Computed values

Crystal; Symmetry; Method; Remark; Result
orthorhombic Zn2VN3; No. 36; r²SCAN; signs depend on the cell's orientation; "Pockels coefficient (r33) -6.97 pm/V; Pockels coefficient (r42) 2.46 pm/V; Pockels coefficient (r23) 2.32 pm/V; Pockels coefficient (r51) 1.86 pm/V; Pockels coefficient (r13) 0.83 pm/V"
half-Heusler NbIrGe; -; r²SCAN; signs depend on the cell's orientation; Pockels coefficient (r41) -1.71 pm/V
Sb6O5F8; P1; r²SCAN and r²SCAN+rVV10; signs depend on the cell's orientation; "Pockels coefficient (r51) -10.3 pm/V; Pockels coefficient (r33) -6.24 pm/V; Pockels coefficient (r11) -5.93 pm/V; Pockels coefficient (r42) -2.64 pm/V; Pockels coefficient (r61) -2.44 pm/V; Pockels coefficient (r23) -2.41 pm/V"
γ-selenium dioxide; -; r²SCAN and r²SCAN+rVV10; signs depend on the cell's orientation; "Pockels coefficient (r51) 9.69 pm/V; Pockels coefficient (r33) 8.50 pm/V; Pockels coefficient (r13) 3.19 pm/V; Pockels coefficient (r42) 2.41 pm/V; Pockels coefficient (r23) -0.37 pm/V"
Li2ZnGeS4; Pc; r²SCAN; signs depend on the cell's orientation; "Pockels coefficient (r23) 0.13 pm/V; Pockels coefficient (r33) 0.07 pm/V; Pockels coefficient (r51) 0.04 pm/V; Pockels coefficient (r42) 0.03 pm/V"
monoclinic CuBSeS; No. 9; r²SCAN; signs depend on the cell's orientation; "Pockels coefficient (r21) 0.13 pm/V; Pockels coefficient (r31) 0.09 pm/V; Pockels coefficient (r53) 0.09 pm/V; Pockels coefficient (r33) 0.07 pm/V"
hexagonal La3CdAlS7; No. 173; r²SCAN; signs depend on the cell's orientation; "Pockels coefficient (r13) -2.10 pm/V; Pockels coefficient (r51) -0.25 pm/V; Pockels coefficient (r41) -0.07 pm/V; Pockels coefficient (r33) -0.04 pm/V"
monoclinic NH4BAsO4F; No. 9; r²SCAN and r²SCAN+rVV10; signs depend on the cell's orientation; "Pockels coefficient (r31) -1.89 pm/V; Pockels coefficient (r42) -1.39 pm/V; Pockels coefficient (r33) 1.33 pm/V; Pockels coefficient (r53) -1.27 pm/V; Pockels coefficient (r21) 1.17 pm/V; Pockels coefficient (r62) 1.04 pm/V"